Computed values

Hf1 Sc1 Sn1 [P63/mmc, No. 194] by DFT-r2SCAN -> density ρ 8.75 g/cm3, energy above the convex hull of competing phases 113 meV per atom, cohesive energy Ec 5.00 eV atom⁻¹, N(EF) 1.01 per eV per atom
Re6RuC [P-6m2] by DFT-r2SCAN -> density ρ 19.09 g/cm3, energy above the convex hull of competing phases 24 meV per atom, cohesive energy Ec 7.43 eV atom⁻¹, N(EF) 0.56 per eV per atom